## RePb2O5 [Ibam, #72]
DFT (PBEsol) results
cell volume (32 atoms): 506.2 Å³
volume per atom: 15.82 Å³